When α-magnesium pyrovanadate is calculated with r²SCAN, the cell volume V is 514.4 Å³ and the number of atoms in the cell is 44.
We ran r2SCAN+rVV10 on wurtzite indium(III) phosphide and found that its cell volume V is 102.0 Å³ and its number of atoms in the cell is 4.
When monoclinic Cu2Se (cuprous selenide) (space group P2_1/c) is calculated with r2SCAN+rVV10, the cell volume V is 195.1 Å³ and the number of formula units Z is 4.
When Sb2S3 (space group C2/m) is calculated with PBE+D3(BJ), the cell volume V is 476.4 Å³ and the number of atoms in the cell is 20.
We ran HSE on SrZnCl4 (space group I41/a) and found that its cell volume V is 619.9 Å³, its number of formula units Z is 4 and its volume per atom is 25.83 Å³.
When La3BiO6 (space group R-3) is calculated with r²SCAN, the cell volume V (hexagonal axes) is 1087 Å³ and the number of formula units Z is 6.
When 1T-zirconium diselenide is calculated with optB86b-vdW, the cell volume V is 75.42 Å³, the number of atoms in the cell is 3 and the volume per atom is 25.14 Å³.
When tetragonal Pd12FeV3 (space group P4/mmm) is calculated with r²SCAN, the cell volume V is 232.5 Å³, the number of formula units Z is 1 and the volume per atom is 14.53 Å³.
We ran r²SCAN on monoclinic TaAs2 (tantalum diarsenide) (space group C2/m) and found that its cell volume V is 216.6 Å³ and its number of atoms in the cell is 12.
When InThMo2N5 (space group P4/mmm) is calculated with r²SCAN, the cell volume V (Z = 1) is 123.8 Å³.
We ran r2SCAN+U on monoclinic SrFeCmRuO6 (space group Pc) and found that its cell volume V is 240.8 Å³ and its number of atoms in the cell is 20.
We ran HSE on orthorhombic Ti2RbO4F (space group Pna2_1) and found that its cell volume V is 1025 Å³, its number of formula units Z is 8 and its volume per atom is 16.01 Å³.